Calculated properties

CaGeTe2 (Pm) | r²SCAN (remark: signs depend on the cell's orientation) | second-order non-linear optical coefficient d12 537 pm/V | second-order non-linear optical coefficient d33 -251 pm/V | second-order non-linear optical coefficient d11 205 pm/V | second-order non-linear optical coefficient d32 14.5 pm/V | second-order non-linear optical coefficient d31 13.4 pm/V | second-order non-linear optical coefficient d13 -7.67 pm/V
Ca7H12Cl2 (P-6) | r²SCAN (remark: signs depend on the cell's orientation) | second-order non-linear optical coefficient d11 0.21 pm/V | second-order non-linear optical coefficient d22 0.10 pm/V
CaAlO(BO3) (Ccc2) | r²SCAN (remark: signs depend on the cell's orientation) | second-order non-linear optical coefficient d33 -0.58 pm/V | second-order non-linear optical coefficient d31 0.40 pm/V | second-order non-linear optical coefficient d32 0.25 pm/V
Mg2InNbO6 (R3) | r²SCAN (remark: signs depend on the cell's orientation) | second-order non-linear optical coefficient d33 -6.14 pm/V | second-order non-linear optical coefficient d22 1.38 pm/V | second-order non-linear optical coefficient d31 -1.33 pm/V | second-order non-linear optical coefficient d11 0.90 pm/V
Ba3MgTiWO9 (P63mc) | r²SCAN (remark: signs depend on the cell's orientation) | second-order non-linear optical coefficient d33 -2.60 pm/V | second-order non-linear optical coefficient d31 0.64 pm/V
SbPS (P1) | r²SCAN (remark: signs depend on the cell's orientation) | second-order non-linear optical coefficient d33 -59.3 pm/V | second-order non-linear optical coefficient d11 32.3 pm/V | second-order non-linear optical coefficient d12 -27.2 pm/V | second-order non-linear optical coefficient d31 22.5 pm/V | second-order non-linear optical coefficient d32 -15.7 pm/V | second-order non-linear optical coefficient d14 -14.2 pm/V
half-Heusler HfCoBi (F-43m) | r²SCAN (remark: signs depend on the cell's orientation) | second-order non-linear optical coefficient d14 -136 pm/V
CaZnSiO4·H2O (Cc) | r²SCAN (remark: signs depend on the cell's orientation) | second-order non-linear optical coefficient d32 -0.77 pm/V | second-order non-linear optical coefficient d31 0.51 pm/V | second-order non-linear optical coefficient d33 0.32 pm/V | second-order non-linear optical coefficient d12 0.17 pm/V | second-order non-linear optical coefficient d13 -0.07 pm/V | second-order non-linear optical coefficient d11 0.05 pm/V
CdZnS2 (Pmn21) | r²SCAN (remark: signs depend on the cell's orientation) | second-order non-linear optical coefficient d33 -12.8 pm/V | second-order non-linear optical coefficient d32 5.48 pm/V | second-order non-linear optical coefficient d31 5.44 pm/V
MgZnSe2 (Cm) | r²SCAN (remark: signs depend on the cell's orientation) | second-order non-linear optical coefficient d11 10.5 pm/V | second-order non-linear optical coefficient d32 -8.71 pm/V | second-order non-linear optical coefficient d13 -5.95 pm/V | second-order non-linear optical coefficient d12 -4.73 pm/V | second-order non-linear optical coefficient d31 3.98 pm/V | second-order non-linear optical coefficient d33 3.58 pm/V
La5InS8 (I-4) | r²SCAN (remark: signs depend on the cell's orientation) | second-order non-linear optical coefficient d14 12.2 pm/V | second-order non-linear optical coefficient d31 4.90 pm/V
TeSe3O (P1) | r²SCAN (remark: signs depend on the cell's orientation) | second-order non-linear optical coefficient d11 -94.5 pm/V | second-order non-linear optical coefficient d23 -50.3 pm/V | second-order non-linear optical coefficient d33 -25.0 pm/V | second-order non-linear optical coefficient d13 14.9 pm/V | second-order non-linear optical coefficient d14 14.1 pm/V | second-order non-linear optical coefficient d16 13.8 pm/V
CoSi3P3 (P21) | r²SCAN (remark: signs depend on the cell's orientation) | second-order non-linear optical coefficient d22 52.3 pm/V | second-order non-linear optical coefficient d14 22.4 pm/V | second-order non-linear optical coefficient d23 -3.30 pm/V | second-order non-linear optical coefficient d16 -2.73 pm/V